When hexagonal Sm3MnAlS7 [P63] is calculated with DFT (r2SCAN), the root-mean-square displacement of samarium along the c axis at 298 K is 0.094 angstrom, the root mean square atomic displacement (Sm, ⊥ c, 298 K) is 0.089 angstrom, the root-mean-square displacement of manganese along the c axis at 298 K is 0.095 angstrom, the root mean square atomic displacement (Mn, ⊥ c, 298 K) is 0.101 angstrom, the root-mean-square displacement of aluminum along the c axis at 298 K is 0.078 angstrom and the root mean square atomic displacement (Al, ⊥ c, 298 K) is 0.093 angstrom.
When rhombohedral Zr4Cr [R-3m] is calculated with hybrid DFT (HSE06), the D(E) averaged from about 0.2 eV below to about 0.2 eV above EF is 0.608 states/eV per atom, the modulus of rigidity (Hill average) is 48.83 GPa, the Hill Young's modulus EH is 127.5 GPa, the elastic stiffness constant C11 is 170.3 GPa, the elastic stiffness constant C12 is 72.99 GPa and the elastic stiffness constant C13 is 73.73 GPa.
When a (10-10) slab of hexagonal La3NiInS7 [P63] (outermost layer a half layer of Ni, subsurface S) is calculated with DFT (r2SCAN), the local moment on the nickel atoms nearest the surface is 1.28 μ_B.
When tetragonal NbPd2Al3 [P4/mmm] is calculated with WC, the D(E) averaged from about 0.2 eV below to about 0.2 eV above EF is 0.335 states/eV per atom.
When orthorhombic ScPt2Si [Cmcm] is calculated with DFT (r2SCAN), the r2SCAN-calculated λ × mean-squared phonon energy is 131 meV² and the α²F-weighted log-average phonon energy from r2SCAN is 12.0 meV.
We ran DFT (r2SCAN) on triclinic SrNb(BO3)2 [P-1] and found that its θCW is 9.4 K.
When tetragonal CuTa2Sb3 [P-4m2] is calculated with optB88-vdW, the volume is 20.4 A^3/atom.
We ran G₀W₀@r2SCAN on monoclinic Co3O2F4 [P21/c] (start: r²SCAN) and found that its spin splitting of the conduction band edge (r2SCAN+G0W0) is 0.00 eV and its valence band edge spin splitting (G0W0 on r2SCAN) is 0.00 eV.